Y3Pd2PtIn3 (P-62m) | r2SCAN | electrons per atom (filled shells, Y 4d) 2.0 | band centre from the Fermi level (filled shells, Y 4d) -2.28 eV | electrons per atom (filled shells, Pd 4d) 9.3 | band centre from the Fermi level (filled shells, Pd 4d) -3.31 eV | electrons per atom (filled shells, Pt 5d) 9.0 | band centre from the Fermi level (filled shells, Pt 5d) -3.38 eV
KTl2Cu2F7 (I4/mmm) | r2SCAN+U | field gradient Vzz (K) -0.106 ×10²¹ V/m² | field gradient's asymmetry (K) 0.00 | quadrupole coupling size (K) 0.155 MHz | highest NQR line (K) 0.078 MHz | field gradient Vzz (Tl) -0.23 ×10²¹ V/m² | field gradient's asymmetry (Tl) 0.00
Au (gold) (Fm-3m), vacancy-mediated silicon diffusion on the gold sublattice, fcc | r2SCAN | migration barrier (in all three dimensions) 0.08 eV | top of the highest hop in which the guest moves 0.05 eV | activation energy of diffusion 0.24 eV | vacancy formation energy 0.46 eV | solute-vacancy binding energy (positive if they attract) 0.31 eV
Cmcm SnSe(010) on Fm-3m BaF2(110) | r2SCAN+rVV10 | work of separation 0.37 J/m² | shortest distance across 3.00 Å | interface dipole 0.90 eV
ScZrAl2 (Cmmm) | r2SCAN | reflectance (450 nm) 47 % | reflectance (550 nm) 51 % | reflectance (633 nm) 54 % | reflectance (650 nm) 54 %
Rh3Sb (Pm-3m) | r2SCAN | field gradient Vzz (Rh) -4.95 ×10²¹ V/m² | field gradient's asymmetry (Rh) 0.00 | field gradient Vzz (Sb) 0.00 ×10²¹ V/m²
CdInSbS (R3m) | HSE06 with spin–orbit coupling | undoped carriers of each sign (300 K) 6.2e+17 per cm³ | undoped carriers of each sign (600 K) 3.3e+18 per cm³ | undoped carriers of each sign (900 K) 8.4e+18 per cm³
Rb2CeSc2S6 (C2/m), at 600 K | r2SCAN+rVV10 | median free path (heat carriers) 6.7 nm | median speed (heat carriers) 2.2 km/s | median lifetime (heat carriers) 3.3 ps
NaLiS (Pnma) | r2SCAN | electron density of states mass 0.34 m_e | effective density of conduction states at 300 K 4.9e+18 per cm³ | distance to the next conduction band 1.27 eV | hole mass 1.5 m_e | hole density of states mass 2.3 m_e | effective density of valence states at 300 K 8.5e+19 per cm³
TiAg2Au (I4/mmm) | HSEsol | net moment 0.22 μB/atom
La2Pt6Ge (C2/m) | r2SCAN | shear modulus 48.3 GPa | Young's modulus 132 GPa | Poisson ratio 0.36 | density 14.7 g/cm³ | hydrostatic bulk modulus 157 GPa | universal anisotropy index 0.50
AgAuZn4 (C2/m) | r2SCAN | unscreened plasma energy of free electrons 8.70 eV | least unscreened plasma energy over polarisations 8.62 eV | lowest plasmon 10.40 eV | plasmonic quality −ε1/ε2 at 633 nm 1.0 | sunlight absorbed by an opaque piece 21 % | daylight through a 10 nm film 19 %
cubic barium metastannate (Pm-3m), oxygen interstitial, in the growth that favours it most | r2SCAN with HSE06 band edges | formation energy with Fermi level in mid gap 3.05 eV
BaMg2PtAu (I4mm) | r2SCAN | bulk modulus 59 GPa
Sc3NiPd2Sn3 (P-62m) | r2SCAN | absorption of a small sphere in water (400 to 700 nm) 12 μm²/μm³ | absorption of a small sphere in water (700 to 1350 nm) 3.9 μm²/μm³
Ni8ZnSi2 (Immm) | r2SCAN | plasma frequency 3.53 eV | rms Fermi velocity 3.19 ×10⁵ m/s | resistivity times mean free path 14.2 ×10⁻¹⁶ Ω m² | lowest plasma frequency 3.06 eV | highest plasma frequency 3.90 eV | resistivity times mean free path along best axis 10.9 ×10⁻¹⁶ Ω m²
wurtzite lithium fluoride | HSE06 | density 2.156 g/cm³ | mean distance to the nearest neighbour 1.864 Å | lattice constant a 3.092 Å | lattice constant c 4.826 Å | mean distance from the F site to its 4 nearest neighbours 1.867 Å; vs observed: LiF (Fm-3m): density 2.63 g/cm³ (theoretical density)
ScCo2SiC (Cmcm) | r2SCAN | nearest neighbours (Co–C) 1.72 Å | nearest neighbours (Co–Si) 2.27 Å | nearest neighbours (Sc–C) 2.45 Å
YMnAl (Imma) | r2SCAN | largest spin moment within a sphere 3.82 μB | mean spin splitting in the top 1 eV of filled states 0.174 eV | mean spin splitting in the bottom 1 eV of empty states 0.17 eV | largest spin polarisation of a current 58 % | best other order less best altermagnet 34 meV per magnetic atom
Ga2AsSb (P3m1), on the lattice of Al2AsSb | PBEsol | mean distance to the nearest neighbour 2.520 Å | mean distance from the Ga site to its 4 nearest neighbours 2.568 Å
TaP (tantalum monophosphide) (P-6m2) | r2SCAN | interband ε2 (0.5 eV) 12 | interband ε2 (0.75 eV) 18 | interband ε2 (1 eV) 18 | interband ε2 (1.25 eV) 18 | interband ε2 (1.5 eV) 19 | interband ε2 (2 eV) 22
C8H10BLiO10 (P-1) | r2SCAN+rVV10 | quadrupole coupling size (B) 0.488 MHz | highest NQR line (B) 0.250 MHz
rock-salt zinc monoxide | r2SCAN | electronic permittivity 4.76 | ionic permittivity 19.7 | refractive index 2.18 | birefringence 0.000 | reflectance below the gap 0.138 | electronic polarisability 2.58 Å³ per formula unit; vs observed: ZnO (wurtzite, P63mc): electronic permittivity 3.75; ZnO (zincite, P63mc): refractive index 2.013 (at 589 nm), size of the birefringence 0.016 (at 589 nm, natural crystal, 99.63% ZnO)
cubic Ag2O(110)/monoclinic Nb2O5(001) interface | r2SCAN+rVV10 | work of separation 1.18 J/m² | shortest distance across 1.93 Å | interface dipole -1.60 eV
LiAgNp2O2Te2 (P-4m2) | r2SCAN | nearest neighbours (Np–O) 2.38 Å | nearest neighbours (Ag–Te) 2.82 Å | nearest neighbours (Li–Te) 2.82 Å
Sr3Rh2Sb3 (Cmcm) | r2SCAN+rVV10 | permittivity at 633 nm (ε1) 0.13 | permittivity at 633 nm (ε2) 9.0
SrAgP (P63/mmc), iron substituting for silver, in the growth that favours it most | r2SCAN with HSE06 band edges | formation energy with Fermi level in mid gap 0.76 eV
BaMn2AsP (I4mm) | r2SCAN | rms displacement along one axis at 298 K (Ba) 0.111 Å | rms displacement along one axis at 298 K (Mn) 0.091 Å | rms displacement along one axis at 298 K (As) 0.090 Å | rms displacement along one axis at 298 K (P) 0.091 Å
NbCoNi (Cmcm) | r2SCAN with spin–orbit coupling | orbital moments (spins along c, Co) 0.054 μB | orbital moments (spins along c, Ni) 0.008 μB
EuCu2Al (C2/m) | PET-OMat-S (machine-learned potential) | shear modulus (Hill average) 30.27 GPa | Young's modulus (Hill average) 77.35 GPa | Poisson's ratio (Hill average) 0.278 | longitudinal speed of sound in a polycrystal 3.926 km/s | transverse speed of sound in a polycrystal 2.178 km/s | elastic Debye temperature 266.5 K
Pd3Pt4In2 (C2/m) | r2SCAN | electrons per atom (filled shells, In 5p) 2.1 | band centre from the Fermi level (filled shells, In 5p) -4.18 eV
BaGa2(P2O7)2 (P-1), mobile holes (h⁺) | r2SCAN with spin–orbit coupling (remark: The holes are so heavy that they may hop rather than move in bands, which the calculation assumes) | Seebeck coefficient at 600 K (doping 1e+18 per cm³) 773 μV/K | Seebeck coefficient at 600 K (doping 1e+19 per cm³) 574 μV/K | Seebeck coefficient at 600 K (doping 1e+20 per cm³) 376 μV/K | Seebeck coefficient at 600 K (doping 1e+21 per cm³) 179 μV/K